Computed values

[r2SCAN+rVV10] RbAuC8 (P3m1, #156): unit cell volume = 160.9 Å³, number of formula units Z = 1
[r2SCAN] SrMg10Ag2 (Fmmm, #69): unit cell volume = 1206 Å³, number of atoms in the cell = 52
[LDA+SOC] Hf3TaC (Pm-3m, #221): volume of the unit cell = 86.04 Å³, number of formula units Z = 1
[PBEsol] NiZnTe (F-43m, #216): conventional cell volume (12 atoms) = 207.7 Å³, volume per atom = 17.31 Å³
[r2SCAN+D3(BJ)] Ca2RhF8 (C2/m, #12): cell volume V (22 atoms) = 291.9 Å³
[PET-OMat-S (machine-learned potential)] ZrTi2N3 (P-3m1, #164): unit cell volume = 62.79 Å³, number of formula units Z = 1
[HSE06] KSrSb (P6_3/mmc, #194): volume of the unit cell = 212.6 Å³, number of formula units Z = 2, volume per atom = 35.43 Å³
[r2SCAN+rVV10] Ca(OH)2·H2O (Cm, #8): unit-cell volume (16 atoms) = 145.3 Å³
[r2SCAN] KNaMgO2 (C2/c, #15): unit cell volume (Z = 4) = 302.0 Å³
[r2SCAN] Sr2Ni4GeP3 (P4mm, #99): unit cell volume = 169.2 Å³, number of formula units Z = 1
[optB88-vdW] PbHgSe2 (P3m1, #156): unit cell volume = 273.7 Å³, number of atoms in the cell = 8
[PBEsol] YSc (P-6m2, #187): cell volume = 54.69 Å³, number of atoms in the cell = 2
[r2SCAN] La2NbO5 (Pnma, #62): unit cell volume = 510.7 Å³, number of formula units Z = 4, volume per atom = 15.96 Å³
[r2SCAN] Mn2PtZn (F-43m, #216): volume of the conventional unit cell = 230.6 Å³, number of atoms in the cell = 16
[MACE-MPA-0 (machine-learned potential)] Ag6ZnO8 (Fm-3m, #225): volume of the unit cell (60 atoms) = 973.5 Å³
[PBEsol] zinc blende MnN: unit cell volume (8 atoms) = 74.24 Å³, volume per atom = 9.280 Å³